DFT results

In the lab, CuAlO2 (delafossite, R-3m) shows a thermal conductivity of 3.5 W/(m K) (298 K, bulk material). According to r2SCAN+U, 2H-CuAlO2 [P63/mmc] (temperature: 300) has a lattice thermal conductivity in its best direction at 300 K by the Boltzmann equation in r2SCAN+U of 77.17 W/(m K), a mean lattice thermal conductivity with one isotope of each element at 300 K by the Boltzmann equation in r2SCAN+U of 63.40 W/(m K), a share of the heat-carrying phonons' scattering that is by four-phonon collisions at 300 K by the Boltzmann equation in r2SCAN+U of 7.8 %, a free path beyond which half of the heat is carried at 300 K by the Boltzmann equation in r2SCAN+U of 70.9 nm, a lattice thermal conductivity along a at 300 K by the Boltzmann equation in r2SCAN+U of 54.90 W/(m K) and a lattice thermal conductivity along b at 300 K by the Boltzmann equation in r2SCAN+U of 54.90 W/(m K). At the r2SCAN+U level, FeAl(BO3)2 [R-3] (temperature: 300) (remark: without scattering by spins) shows a lattice thermal conductivity in its best direction at 300 K by the Boltzmann equation in r2SCAN+U of 22.06 W/(m K), a mean lattice thermal conductivity with one isotope of each element at 300 K by the Boltzmann equation in r2SCAN+U of 21.30 W/(m K), a lattice thermal conductivity along a at 300 K by the Boltzmann equation in r2SCAN+U of 22.06 W/(m K), a lattice thermal conductivity along b at 300 K by the Boltzmann equation in r2SCAN+U of 22.06 W/(m K) and a lattice thermal conductivity along c at 300 K by the Boltzmann equation in r2SCAN+U of 18.93 W/(m K).